First-principles data

- LaYCu2Si2(11-20) in P-3m1, film thickness 4.1 Å: HSE12s+SOC (remark: doubtful: the cells may differ in a second way, such as a distortion that only some of them made, so their differences needn't come from the stated change) electronic density of states near the Fermi level (within about 0.2 eV) 0.323 states/eV per atom
- ordered K2Se0.8S0.2 in I4/m: r²SCAN+rVV10 K 3p orbital occupancy per atom 6.0, occupied K 3p band centre relative to the VBM -13.14 eV, Se 4p orbital occupancy per atom 5.4, occupied Se 4p band centre relative to the VBM -0.21 eV, S 3p orbital occupancy per atom 5.4, occupied S 3p band centre relative to the VBM -0.26 eV
- RhAl5 in Pmma: DFT-r2SCAN enthalpy of formation -0.40 eV atom⁻¹
- Lu6IrO12 in R-3: DFT-r2SCAN largest phonon frequency in the Brillouin zone 715 cm⁻¹, phonon band centre 327 cm⁻¹, equivalent Debye temperature for the first phonon frequency moment 627 K, max. phononic bandgap width 30 cm⁻¹, zero-point energy (ZPE) 60.8 meV per atom, constant-volume specific heat (Cv, 298 K) 0.261 kJ/(kg K)
- Bi3Te4 in R-3m, sheet, 1 layer: rev-vdW-DF2 cleavage energy E_cl 0.38 J m⁻²
- 1L-CdCl2/1L-PtSTe: HSE06 with r²SCAN's spin-orbit shift calculated band gap E_g of PtSTe 1.23 eV, calculated band gap E_g of CdCl2 5.39 eV
- Mg6Ga5Ge in Cmmm: DFT-r2SCAN ω_p 8.73 eV, RMS Fermi velocity 12.7 ×10⁵ m/s, ρ_0λ product 8.61 ×10⁻¹⁶ Ω m², minimum plasma frequency 8.13 eV, largest principal plasma frequency 9.05 eV, best-axis ρλ 8.18 ×10⁻¹⁶ Ω m²
- La3CuSnS7 in P63, holes: r²SCAN with spin–orbit coupling thermopower at 300 K for a doping level of 1e+18 cm⁻³ 608 μV/K, thermopower at 300 K for a doping level of 1e+19 cm⁻³ 411 μV/K, thermopower at 300 K for a doping level of 1e+20 cm⁻³ 220 μV/K, thermopower at 300 K for a doping level of 1e+21 cm⁻³ 57 μV/K
- CaAl2Se2S2 in Cccm, for T = 300 K: DFT-r2SCAN 50% thermal conductivity accumulation frequency 61 cm⁻¹, 90% thermal conductivity accumulation frequency 305 cm⁻¹
- Li2GeI4 in C2/m: DFT-r2SCAN conduction-band effective mass 0.32 mₑ
- melt-quenched amorphous SiO2-K2O (molar ratio 83:17): r²SCAN+rVV10 (remark: a learned potential made the glass) mean Born effective charge of potassium 1.17 e, mean Born effective charge of oxygen -1.59 e, mean Born effective charge of silicon 3.03 e
- D019 Ti3Sn(0001), film thickness 9.4 Å: DFT (LDA) electronic density of states near the Fermi level (within about 0.2 eV) 1.466 states/eV per atom